1. SiSSe (P21/c), +2% uniaxial strain along [001]: rev-vdW-DF2 strong-absorption edge at α = 10 × 10⁴ cm⁻¹ 3.154 eV, reflectance at 589 nm 21.83 %, real refractive index (589 nm) 2.754, k (589 nm) 0.000, real refractive index (193 nm) 2.448, k (193 nm) 1.809
2. Au2HfSSe2 (C2/m): DFT-HSE06 strong-absorption edge at α = 10 × 10⁴ cm⁻¹ 2.116 eV, reflectance at 589 nm 33.51 %, real refractive index (589 nm) 3.691, k (589 nm) 0.450, real refractive index (193 nm) 2.093, k (193 nm) 1.673
3. YScCO (P63mc): DFT-r2SCAN strong-absorption edge at α = 10 × 10⁴ cm⁻¹ 2.007 eV, reflectance at 589 nm 30.04 %, real refractive index (589 nm) 3.332, k (589 nm) 0.532, real refractive index (193 nm) 2.132, k (193 nm) 1.206
4. KTlPb2Br6 (R3): DFT-r2SCAN strong-absorption edge at α = 10 × 10⁴ cm⁻¹ 3.446 eV, reflectance at 589 nm 14.35 %, real refractive index (589 nm) 2.220, k (589 nm) 0.000, real refractive index (193 nm) 1.464, k (193 nm) 1.404
5. AgCu2PS4 (Pmn21): DFT-r2SCAN strong-absorption edge at α = 10 × 10⁴ cm⁻¹ 2.446 eV, reflectance at 589 nm 28.78 %, real refractive index (589 nm) 3.308, k (589 nm) 0.149, real refractive index (193 nm) 2.224, k (193 nm) 1.466
6. Sn4SO7 (R3): SG4 strong-absorption edge at α = 10 × 10⁴ cm⁻¹ 2.724 eV, reflectance at 589 nm 21.10 %, real refractive index (589 nm) 2.658, k (589 nm) 0.306, real refractive index (193 nm) 2.392, k (193 nm) 1.019
7. GeZrO3 (Pm-3m): DFT-HSE06 strong-absorption edge at α = 10 × 10⁴ cm⁻¹ 3.587 eV, reflectance at 589 nm 20.04 %, real refractive index (589 nm) 2.621, k (589 nm) 0.000, real refractive index (193 nm) 1.838, k (193 nm) 2.091
8. Cs3InF6 (I4/mmm): HLE17 strong-absorption edge at α = 10 × 10⁴ cm⁻¹ 7.462 eV, reflectance at 589 nm 3.084 %, real refractive index (589 nm) 1.426, k (589 nm) 0.000, real refractive index (193 nm) 1.557, k (193 nm) 0.000
9. anorpiment (diarsenic trisulfide): DFT-r2SCAN strong-absorption edge at α = 10 × 10⁴ cm⁻¹ 2.778 eV, reflectance at 589 nm 25.03 %, real refractive index (589 nm) 3.002, k (589 nm) 0.001, real refractive index (193 nm) 1.923, k (193 nm) 1.893; vs lab value: As2S3 (amorphous): refractive index 2.4 (infrared)
10. ScSiO (R-3m): GW (G0W0 from r2SCAN) strong-absorption edge at α = 10 × 10⁴ cm⁻¹ 2.030 eV, reflectance at 589 nm 39.19 %, real refractive index (589 nm) 4.214, k (589 nm) 0.729, real refractive index (193 nm) 1.744, k (193 nm) 1.856
11. Ag2InGaO4 (P-31m): DFT-HSE06 strong-absorption edge at α = 10 × 10⁴ cm⁻¹ 4.277 eV, reflectance at 589 nm 14.69 %, real refractive index (589 nm) 2.243, k (589 nm) 0.001, real refractive index (193 nm) 1.621, k (193 nm) 1.359
12. Pb3GeSe4 (I4/mmm), on the lattice of Pb3SnSe4: evGW@r2SCAN strong-absorption edge at α = 10 × 10⁴ cm⁻¹ 1.551 eV, reflectance at 589 nm 52.35 %, real refractive index (589 nm) 5.673, k (589 nm) 1.759, real refractive index (193 nm) 0.733, k (193 nm) 1.465
13. 4H-zinc(II) sulfide, +1% biaxial strain in the (11-20) plane, other dimensions held: GW (G0W0 from r2SCAN) strong-absorption edge at α = 10 × 10⁴ cm⁻¹ 4.685 eV, reflectance at 589 nm 16.10 %, real refractive index (589 nm) 2.340, k (589 nm) 0.000, real refractive index (193 nm) 3.043, k (193 nm) 1.257; vs lab value: unstrained ZnS (phase not stated): refractive index 2.356 (298 K)
14. Cs2LaYO4 (P2/m): DFT-HSE06 strong-absorption edge at α = 10 × 10⁴ cm⁻¹ 6.053 eV, reflectance at 589 nm 9.684 %, real refractive index (589 nm) 1.904, k (589 nm) 0.000, real refractive index (193 nm) 2.392, k (193 nm) 0.231
15. digallium tritelluride (Ga2Te3) (I41md): TPSS strong-absorption edge at α = 10 × 10⁴ cm⁻¹ 2.261 eV, reflectance at 589 nm 30.89 %, real refractive index (589 nm) 3.475, k (589 nm) 0.296, real refractive index (193 nm) 1.367, k (193 nm) 2.111
16. B6NP5 (Pmm2), -3% biaxial strain in the (001) plane: r2SCAN+D4 strong-absorption edge at α = 10 × 10⁴ cm⁻¹ 3.726 eV, reflectance at 589 nm 26.38 %, real refractive index (589 nm) 3.112, k (589 nm) 0.016, real refractive index (193 nm) 4.242, k (193 nm) 2.523